Calculations on BIr6Y2 (No. 225) ((001)-plane biaxial strain: +2%) with HSE06 hybrid DFT yield a DOS near EF (about ±0.2 eV) of 0.346 states/eV per atom, an E_strained − E_unstrained of 15.33 meV/atom and a ⟨σ∥⟩ (tension positive) of 7.768 GPa.
With r2SCAN meta-GGA, we obtain for NbW3Ti2C3 (P3m1) a DOS near EF (about ±0.2 eV) of 0.419 states/eV per atom.
With DFT-LDA, we obtain for WTe2 (C2/m) a DOS near EF (about ±0.2 eV) of 0.228 states/eV per atom.
Calculations on HfPdSb (No. 189) ((0001)-plane biaxial strain: +0.5%) with r2SCAN meta-GGA yield a DOS near EF (about ±0.2 eV) of 0.737 states/eV per atom, an E_strained − E_unstrained of 0.387 meV/atom and a ⟨σ∥⟩ (tension positive) of 0.715 GPa.
Calculations on F5O2Pd (No. 1) (ε_[001] = -2.4%, uniaxial) with r2SCAN+D3(BJ) yield a DOS near EF (about ±0.2 eV) of 0.644 states/eV per atom, an E_strained − E_unstrained of 0.747 meV/atom and a tension-positive uniaxial stress of -0.855 GPa.
Calculations on a (110) film of Fe2Ge (about 11 Å thick, with Mn for the outermost Fe) with r2SCAN meta-GGA yield a DOS near EF (about ±0.2 eV) of 0.583 states/eV per atom, a spin polarisation in the vicinity of the Fermi level of -41.70 % and a maximum local spin moment of 3.612 Bohr magnetons.
Calculations on Ir2Mo5Ti (No. 115) (ε_[100] = +4.5%, uniaxial) with vdW-DF3-opt1 yield a DOS near EF (about ±0.2 eV) of 1.103 states/eV per atom.
Calculations on AlNiRuTi (No. 216) with HSE06 hybrid DFT yield a DOS near EF (about ±0.2 eV) of 0.590 states/eV per atom, a Fermi velocity averaged over the Fermi surface of 4.191 10⁵ m/s, an elastic tensor component C11 of 173.1 GPa, an elastic tensor component C12 of 223.0 GPa and an elastic tensor component C44 of 119.0 GPa.
Calculations on a (10-11)-oriented Au3Bi3Sn surface (No. 148) (film thickness 13.6 Å) with DFT-LDA yield a DOS near EF (about ±0.2 eV) of 0.417 states/eV per atom.
With DFT (PBEsol), we obtain for Al2SrY (No. 225) a DOS near EF (about ±0.2 eV) of 0.616 states/eV per atom, a Fermi velocity averaged over the Fermi surface of 4.984 10⁵ m/s, a GH of 30.45 GPa, a VRH-averaged elastic modulus E of 75.53 GPa, an elastic tensor component C11 of 65.27 GPa and an elastic tensor component C12 of 40.04 GPa.
Calculations on LaIr2GaGe (P4/nmm) with r2SCAN meta-GGA yield a DOS near EF (about ±0.2 eV) of 0.581 states/eV per atom.
With r2SCAN meta-GGA, we obtain for Mo5Ta3 (No. 44) ((100)-plane biaxial strain: +1%) a DOS near EF (about ±0.2 eV) of 0.493 states/eV per atom, an E_strained − E_unstrained of 4.879 meV/atom and a ⟨σ∥⟩ (tension positive) of 4.815 GPa.
With DFT (PBEsol), we obtain for GdMnSi (No. 129) ((100)-plane biaxial strain: -0.5%) a DOS near EF (about ±0.2 eV) of 0.661 states/eV per atom, a spin polarisation in the vicinity of the Fermi level of -3.37 %, a maximum local spin moment of 6.908 Bohr magnetons, an E_strained − E_unstrained of 0.451 meV/atom and a ⟨σ∥⟩ (tension positive) of -0.582 GPa.
With DFT-LDA, we obtain for ordered AlSnSe1.5S0.5 (No. 42) a DOS near EF (about ±0.2 eV) of 0.266 states/eV per atom.
Calculations on SrInSn (P63mc) with DFT (PBEsol) yield a DOS near EF (about ±0.2 eV) of 0.491 states/eV per atom.
Calculations on Hf3TiC2N2 (Pmm2) (on the lattice of Hf3ZrC2N2) with r2SCAN+rVV10 yield a DOS near EF (about ±0.2 eV) of 0.226 states/eV per atom.